Computed values

- MoNiSi in Imma: SOGGA cell volume (Z = 4) 143.8 Å³
- Cs2Hg2MnCl4 in I4/mmm: r2SCAN+rVV10 conventional cell volume 537.1 Å³, number of formula units Z 2, volume per atom 29.84 Å³
- C3Pb3Si2 in Fmm2: r2SCAN volume of the unit cell (Z = 4) 630.7 Å³
- Ge3C in P-4m2: PBEsol cell volume V 67.31 Å³, number of atoms in the cell 4
- Mg6(NO3)(OH)7F4 in P21: r2SCAN+rVV10 conventional cell volume 540.4 Å³, number of formula units Z 2
- MoTa in Imma: PBEsol conventional cell volume (8 atoms) 130.9 Å³, volume per atom 16.36 Å³
- MnNi2Te3 in P21/m: r2SCAN+rVV10 cell volume V 264.0 Å³, number of atoms in the cell 12, volume per atom 22.00 Å³
- Cd3Cs2Te4 in Ibam: revPBE cell volume V (Z = 4) 1562 Å³
- Al2InPtSn2Sr3 in Amm2: PBEsol unit cell volume (18 atoms) 452.0 Å³
- CaIn2Ga2 in P-3m1: PBEsol unit cell volume (Z = 1) 122.8 Å³
- tin selenide in Pm-3m: HSE06 volume of the conventional unit cell (2 atoms) 48.48 Å³
- cinnabar mercury telluride: PET-OMat-S (machine-learned potential) unit cell volume (Z = 3) 202.8 Å³, volume per atom 33.80 Å³